Computed values

At the spin-polarised G₀W₀@r²SCAN level, tetragonal CsFeO₂ [I4̄2d, #122] (start: r²SCAN) shows an energy of the lowest unoccupied d state above the CBM (G0W0 from r2SCAN) of 0.00 eV.